DFT results

PbCdSn2TeSe3 (space group #25) / PBEsol / average volume per atom 27 A^3/atom
Ta8Ni3C (space group P422), on the lattice of Ta8Si3C / PBEsol / D(E) averaged from about 0.4 eV below to about 0.4 eV above E_F 0.860 states/eV per atom
YAgSe2 (space group #19), Br_Se, Wyckoff position 4a (0.23, 0.59, 0.73) / HSE06 / (+/0) thermodynamic transition level above the valence band edge 2.01 eV / (+/0) thermodynamic transition level below the conduction band edge 0.05 eV
YOF (space group P21/c), interstitial O / r2SCAN with HSE06 band edges / (2+/+) thermodynamic transition level above the valence band edge 0.53 eV / (2+/+) thermodynamic transition level below the conduction band edge 6.12 eV / (+/0) thermodynamic transition level above the valence band edge 0.86 eV / (+/0) thermodynamic transition level below the conduction band edge 5.80 eV / (0/2-) thermodynamic transition level above the valence band edge 2.25 eV / (0/2-) thermodynamic transition level below the conduction band edge 4.41 eV
VO(PO4) (space group #129) / r2SCAN+rVV10 / formation energy relative to the convex hull 21 meV per atom / cohesive energy E_c 5.70 eV per atom / crystal density 3.38 g/cc
TiNbSe4 (space group C2/m) / SevenNet-0 (machine-learned potential) / formation energy from the elements -0.8 eV per atom
KNaZn2P2 (space group P-3m1) / HSE06 / calculated band gap 1.9 eV
TaPt3 (space group #59) / r2SCAN / Δ_SC 0.075 meV / λ_L 63 nm / coherence length in the superconducting state 810 nm / renormalized Sommerfeld coefficient γ_0(1 + λ_ep) 6.6 mJ/(K² mol of formula units) / N(E_F) for both spins 0.49 per eV per atom / free-carrier plasma frequency 3.8 eV